DFT results

At the evGW0@r2SCAN level, Cs3H2F (Cmcm) shows a reflectance at 589 nm of 4.982 %, a refractive index at 589 nm of 1.575, an extinction coefficient at 589 nm of 0.000, a refractive index at 193 nm of 1.851 and an extinction coefficient at 193 nm of 0.262. At the HSEsol level, the (11-20) surface of LaNiSb (P63/mmc) (4.4 Å film) shows a calculated band gap of 0.67 eV. According to r2SCAN+rVV10, a random alloy of W0.738Mo0.262S2 (P63/mmc) has a mixing energy of -1.2 meV/atom, an interaction parameter of -0.019 eV per shared site, a density of 6.88 g/cm³ and a volume above Vegard's law of 0.0 %. At the r2SCAN+U level, K3Ni2F7 (I4/mmm) (at 300 K) shows a median free path (heat carriers) of 11 nm, a median speed (heat carriers) of 2.7 km/s and a median lifetime (heat carriers) of 3.3 ps.